First-principles data

Task: estimate the HSE06 with spin–orbit coupling result for Si0.25Ge0.75/Si0.5Ge0.5 on Si0.25Ge0.75(110).
Answer: conduction band offset of Si₀.₅Ge₀.₅ with respect to Si₀.₂₅Ge₀.₇₅ -0.152 eV, valence band offset of Si₀.₂₅Ge₀.₇₅ with respect to Si₀.₅Ge₀.₅ 0.171 eV, theoretical bandgap of Si₀.₂₅Ge₀.₇₅ 0.943 eV and theoretical bandgap of Si₀.₅Ge₀.₅ 0.962 eV

Q: What does DFT-r2SCAN give for Sc3Hf3FeAs2 in P-62m?
A: The density is 8.21 g/cm³.

Q: What does r2SCAN+D3(BJ) give for triclinic ZrAuCl₆ in P1̄ ((010) biaxial strain, ε∥ = -3%, ε⊥ = 0)?
A: The lowest optical phonon frequency at Γ (imaginary shown as negative) is 60.88 cm-1.

Q: What does DFT-r2SCAN give for trigonal TlPtIO₆ in P312?
A: The zz component of the O electric-field-gradient tensor in its principal axis system is -15.3 ×10²¹ V/m², the quadrupole asymmetry parameter for oxygen is 0.66, the O quadrupolar coupling magnitude is 9.49 MHz and the frequency of the uppermost O NQR line is 2.66 MHz.